Simulation summary

We ran r²SCAN on Th(SeO3)2 in P21/c and found that its hole effective mass at 14° from the c* axis is 2.3 m0, its effective hole mass parallel to b is 2.8 m0 and its m* of holes at 14° from the a-axis is 12 m0.
When monoclinic strontium manganese hafnium oxide (Sr2MnHfO6) in C2/m is calculated with r2SCAN+U, the effective hole mass parallel to b is 1.7 m0, the hole effective mass along [001] is 1.8 m0 and the hole effective mass perpendicular to the bc plane is 4.2 m0.
We ran r2SCAN+rVV10 on monoclinic barium arsenide (Ba2As3) in P21/c and found that its hole effective mass at 6 degrees from the crystallographic c direction is 1.0 m0, its effective hole mass parallel to b is 1.7 m0 and its effective mass of holes at 6° to the bc-plane normal is 2.2 m0.
We ran r²SCAN on rhombohedral sodium magnesium phosphide (NaMg4P3) in R-3m and found that its hole eff. mass (ab plane) is 0.92 m0 and its hole effective mass along [001] is 4.9 m0.
When Rb2InP2S7 in C2/m is calculated with r2SCAN+rVV10, the effective hole mass parallel to b is 1.4 m0, the hole effective mass at 19° from the c* axis is 4.0 m0 and the m* of holes at 19° from the a-axis is 29 m0.
When monoclinic Tl6IBr5 in C2/m is calculated with r2SCAN+rVV10, the mh* along [10−1] is 0.39 m0, the effective hole mass parallel to b is 0.45 m0 and the mh* along [101] is 0.46 m0.
When triclinic lanthanum manganese osmium oxide (La5MnOs3O16) in P-1 is calculated with r2SCAN+U, the mh* (6° from b) is 4.2 m0 and the m* of holes at 6° from the a-axis is 11 m0.
We ran r2SCAN+rVV10 on monoclinic cesium scandium protactinium selenide (Cs2Sc2PaSe6) in C2/m and found that its hole effective mass along the a axis is 46 m0.
When rhombohedral cesium sodium copper phosphide (CsNa2Cu3P2) in R-3m is calculated with r²SCAN, the hole eff. mass (ab plane) is 0.35 m0 and the hole effective mass along [001] is 1.7 m0.
We ran r2SCAN+U+rVV10 on MnTeCl6 in C2/m and found that its hole mass along an axis tilted 13° from [10−1] is 1.2 m0, its effective hole mass parallel to b is 6.7 m0 and its hole mass along an axis tilted 16° from [101] is 7.6 m0.
When Li4NBr in R-3m is calculated with r²SCAN, the hole eff. mass (ab plane) is 0.99 m0.
When trigonal cesium terbium yttrium sulfide (Cs2TbYS4) in P-3m1 is calculated with r2SCAN+rVV10, the hole eff. mass (ab plane) is 0.92 m0 and the hole effective mass along [001] is 11 m0.
We ran r2SCAN+rVV10 on monoclinic rubidium thallium oxide (RbTlO) in C2/m and found that its effective mass of holes at 15° to the bc-plane normal is 0.99 m0, its effective hole mass parallel to b is 2.1 m0 and its hole effective mass at 15 degrees from the crystallographic c direction is 3.6 m0.
When monoclinic KAsBr4 in C2/c is calculated with r2SCAN+rVV10, the effective hole mass parallel to b is 1.5 m0, the hole effective mass at 17 degrees from the crystallographic c direction is 1.7 m0 and the effective mass of holes at 17° to the bc-plane normal is 4.1 m0.
We ran r2SCAN+U+rVV10 on rhombohedral sodium calcium manganese bromide (Na2CaMnBr6) in R3 and found that its hole eff. mass (ab plane) is 26 m0 and its hole effective mass along [001] is 29 m0.
When monoclinic strontium copper zirconium selenide (Sr2Cu2ZrSe5) in C2/m is calculated with r²SCAN, the effective hole mass parallel to b is 0.42 m0, the hole effective mass at 4 degrees from the crystallographic c direction is 0.89 m0 and the effective mass of holes at 4° to the bc-plane normal is 1.6 m0.